Calculated properties

r2SCAN+D4 predicts that CuTaBr3Cl3 (R3) has a cell volume (hexagonal axes, Z = 3) of 667.9 Å³ and a volume per atom of 27.83 Å³. DFT-r2SCAN predicts that Zr₂PtGe₂ (P4/mbm) has a volume of the conventional unit cell (10 atoms) of 177.9 Å³ and a volume per atom of 17.79 Å³. revPBE+D3 gives YNiAl₂ (Cmcm) a cell volume of 271.8 Å³ and a number of formula units Z of 4. DFT-r2SCAN predicts that HfZrB (C2/m) has a volume of the unit cell of 199.7 Å³ and a number of atoms in the cell of 12. DFT-r2SCAN predicts that In₂GaSb₂As (Imm2) has a unit cell volume (12 atoms) of 368.5 Å³ and a volume per atom of 30.71 Å³. DFT-PBEsol predicts that NaCdInCl6 (P312) has a cell volume of 230.4 Å³ and a number of formula units Z of 1. r2SCAN+rVV10 predicts that Rb₂Ag₂ZrSe₂S₂ (C2) has a cell volume V (Z = 2) of 506.9 Å³ and a volume per atom of 28.16 Å³. DFT-r2SCAN predicts that SrMgHgSn (F-43m) has a volume of the conventional unit cell (Z = 4) of 436.6 Å³. DFT-PBEsol predicts that FeNiTlTeS (C222₁) (remark: not the ground state) has a volume of the conventional unit cell (20 atoms) of 405.6 Å³. BEEF-vdW gives SrNiAlGe₂ (I4mm) a unit cell volume of 197.9 Å³, a number of formula units Z of 2 and a volume per atom of 19.79 Å³. MACE-MPA-0 (machine-learned potential) gives ZnCdSn2O4 (Amm2) a volume of the unit cell of 273.0 Å³ and a number of atoms in the cell of 16. DFT-r2SCAN predicts that Cs₂Te₃ (Cmc2₁) has a unit-cell volume (Z = 4) of 941.2 Å³. DFT-HSE06 predicts that CuSe₃Br (Pmna) has a unit cell volume (Z = 4) of 539.2 Å³ and a volume per atom of 26.96 Å³. r2SCAN+rVV10 gives MnIrCl₆ (C2) a unit cell volume (16 atoms) of 358.3 Å³. PET-OMat-S (machine-learned potential) gives NbW₃CN₃ (P3m1) a volume of the unit cell of 85.18 Å³, a number of formula units Z of 1 and a volume per atom of 10.65 Å³. DFT-r2SCAN predicts that Ni₃In₂Te₂ (C2/m) has a unit cell volume (14 atoms) of 271.6 Å³ and a volume per atom of 19.40 Å³.